{"formula": "Mn(AsF₆)F₂", "sg": "C2", "xc": "r2SCAN+U+rVV10", "volume of the conventional unit cell (Z = 2) [Å³]": 238.0, "volume per atom [Å³]": 11.90}
{"formula": "Eu3FeO", "sg": "Pm-3m", "xc": "GGA-PBE", "volume of the conventional unit cell [Å³]": 120.5, "number of formula units Z": 1}
{"formula": "CuMnGaS₃", "sg": "Cm", "xc": "r²SCAN", "cell volume [Å³]": 234.2, "number of atoms in the cell": 12}
{"formula": "Al₃B₃N₅P", "sg": "Cm", "xc": "r2SCAN+D3(BJ)", "conventional cell volume (24 atoms) [Å³]": 291.5, "volume per atom [Å³]": 12.15}
{"formula": "Y₄SnTe₄", "sg": "C2/m", "xc": "PET-OMAD-S (machine-learned potential)", "cell volume V [Å³]": 564.0, "number of atoms in the cell": 18}
{"formula": "Lu₂Zr₂O₇ pyrochlore", "xc": "GGA-PBEsol", "unit-cell volume [Å³]": 1112, "number of atoms in the cell": 88}
{"formula": "Rb₂GeCl₆", "sg": "P6₃mc", "xc": "r²SCAN", "unit cell volume [Å³]": 495.7, "number of formula units Z": 2, "volume per atom [Å³]": 27.54}
{"formula": "PtPdNiGa", "sg": "Pmmm", "xc": "r²SCAN", "unit cell volume (4 atoms) [Å³]": 54.67}
{"formula": "Hg₅SSe₂Te₂", "sg": "R3m", "xc": "Stillinger-Weber (force field)", "unit cell volume (hexagonal axes) [Å³]": 886.5, "number of atoms in the cell": 30, "volume per atom [Å³]": 29.55}
{"formula": "TiRuNiAl", "sg": "F-43m", "xc": "optPBE-vdW", "volume of the conventional unit cell [Å³]": 217.4, "number of atoms in the cell": 16}
{"formula": "La₂Pd₃Ge₅", "sg": "Ibam", "xc": "r²SCAN", "cell volume V [Å³]": 782.4, "number of formula units Z": 4}
{"formula": "Mg₄SeO₃", "sg": "Pm3̄m", "xc": "PET-OMAD-S (machine-learned potential)", "cell volume V [Å³]": 100.7, "number of formula units Z": 1, "volume per atom [Å³]": 12.58}
{"formula": "LuAlO3", "sg": "C2/c", "xc": "HSE", "unit cell volume (Z = 12) [Å³]": 737.4}
{"formula": "half-Heusler LiInGe", "xc": "PET-OMAD-S (machine-learned potential)", "unit cell volume (Z = 4) [Å³]": 249.0}
{"formula": "Hf₂Nb₂CrN₅", "sg": "I4/mmm", "xc": "PET-OMat-S (machine-learned potential)", "unit cell volume (20 atoms) [Å³]": 219.5}
{"formula": "RuRhP", "sg": "F4̄3m", "xc": "DFT-LDA", "unit cell volume (12 atoms) [Å³]": 162.5}
{"formula": "Ru₃Ir₄B₅", "sg": "P6̄m2", "xc": "r²SCAN", "conventional cell volume [Å³]": 132.0, "number of formula units Z": 1}
{"formula": "vacancy-ordered double perovskite cesium hexachloroplumbate(IV)", "xc": "r2SCAN+U", "unit cell volume [Å³]": 1179, "number of atoms in the cell": 36}
{"formula": "Zn₄SnSiGe₂N₈", "sg": "P1", "xc": "GGA-PBE", "unit cell volume (16 atoms) [Å³]": 193.2}
{"formula": "lanthanum dysprosium oxide", "sg": "Pnma", "xc": "r²SCAN", "unit cell volume [Å³]": 305.2, "number of formula units Z": 4}
{"formula": "Rb₂SnTeO₆", "sg": "R3", "xc": "GGA-PBEsol", "cell volume (hexagonal axes) [Å³]": 500.2, "number of atoms in the cell": 30}
{"formula": "Zn₂CrS₄", "sg": "Fd3̄m", "xc": "r2SCAN+rVV10", "unit cell volume [Å³]": 1006, "number of formula units Z": 8}
{"formula": "NaCoZr2F11", "sg": "C2/m", "xc": "GGA-PBE", "unit cell volume (30 atoms) [Å³]": 440.8, "volume per atom [Å³]": 14.69}
{"formula": "Ag₂LaPtGa", "sg": "I4mm", "xc": "rVV10", "unit cell volume [Å³]": 217.5, "number of formula units Z": 2}